Calculated properties

With r2SCAN meta-GGA, we obtain for monoclinic SrCe(PO$_4$)$_2$ (space group C2/m, monoclinic) an energy of the next conduction band above the lowest one of 0.11 eV, an effective mass of holes of 4.3 m₀, a hole DOS effective mass of 6.7 m₀, a hole effective density of states (Nv) at room temperature of 4.3e+20 cm⁻³ and an energy separation between the two highest valence bands of 0.19 eV.
With HSE06+SOC, we obtain for the interface of In$_{0.0625}$Al$_{0.9375}$Sb with In$_{0.3125}$Ga$_{0.6875}$Sb grown on InAs(001) a ΔE$_c$ (In$_{0.3125}$Ga$_{0.6875}$Sb relative to In$_{0.0625}$Al$_{0.9375}$Sb) of -0.510 eV, a ΔE$_v$ (In$_{0.0625}$Al$_{0.9375}$Sb relative to In$_{0.3125}$Ga$_{0.6875}$Sb) of -0.493 eV, a computed energy gap of In$_{0.0625}$Al$_{0.9375}$Sb of 1.366 eV and a computed energy gap of In$_{0.3125}$Ga$_{0.6875}$Sb of 0.362 eV.
Calculations on tetragonal PrOI (space group P4/nmm, tetragonal) with r²SCAN+rVV10 yield an energy separation between the two highest valence bands of 0.00 eV.
Calculations on the (111) tetragonal NbRhIr$_2$ surface (space group P4/mmm, tetragonal) (outermost layer NbRhIr$_2$, subsurface NbRhIr$_2$) with r2SCAN meta-GGA yield a WF of 5.15 eV.
With rev-vdW-DF2, we obtain for a Bi substitutional on Te ($\mathrm{Bi_{Te}}$) (site 3 of 3) in triclinic Nb$_2$W$_2$Se$_5$Te$_3$ (space group P1, triclinic) (1/6 substitution) a DOS near E$_F$ (about ±0.4 eV) of 0.504 states/eV per atom.
Calculations on cubic NaCaIrH$_6$ (space group F-43m, cubic) with r2SCAN meta-GGA yield a max. polar LO freq. of 1822 cm-1.
With r2SCAN meta-GGA, we obtain for monoclinic Cu$_2$CdSnSe$_2$S$_2$ (space group C2, monoclinic) a F$_{vib}$ including zero-point energy at 50 K of 29 meV/atom, a F$_{vib}$ including zero-point energy at 100 K of 23 meV/atom, a F$_{vib}$ including zero-point energy at 200 K of 1 meV/atom, a F$_{vib}$ including zero-point energy at 298 K of -33 meV/atom, a F$_{vib}$ including zero-point energy at 600 K of -178 meV/atom and a F$_{vib}$ including zero-point energy at 1000 K of -430 meV/atom.
Calculations on tetragonal PtS (space group P4$_2$/m, tetragonal) with GFN1-xTB (tight binding) yield a min. optical phonon freq. at Γ (imag. as negative) of 60.63 cm-1.
With r²SCAN+U, we obtain for rhombohedral CaTiV(PO$_4$)$_3$ (space group R3c, rhombohedral) a V/N of 12.8 Å^3/atom.
Calculations on Co3Ni2Ag (space group P-6m2) with HSE06 hybrid DFT (remark: doubtful: it includes the strain energy of another functional's geometry) yield an E$_f$ of 0.10 eV per atom.
Calculations on C12H20N2O5 (space group P-1) with r²SCAN+rVV10 shifted to the HSE06 gap yield a computed onset–gap separation (E$_{onset}$ − E$_{gap}$) of 0.03 eV, an energy at which direct absorption first reaches 10 per micrometre of 2.98 eV, a direct-transition absorption coefficient α(589 nm) of 0.00 per μm and a theoretical maximum power conversion efficiency of a 0.5 μm thick solar cell from direct absorption of 13.9 %.
With HSE12s, we obtain for trigonal PdNiIn$_3$ (space group P-3m1, trigonal) a DOS near E$_F$ (about ±0.2 eV) of 0.259 states/eV per atom.